According to DFT (r2SCAN), MoRu5 (Cm) has a principal EFG component V_zz at the Mo site of -2.47 ×10²¹ V/m², a η_Q(Mo) of 0.71, an unsigned quadrupole coupling constant (QCC) of Mo of 1.32 MHz and a highest ν_NQR(Mo) of 0.365 MHz. According to DFT (r2SCAN), Cs2Ce(BO3)2 (R-3m, rhombohedral) has a volume per atom of 16.8 A^3/atom.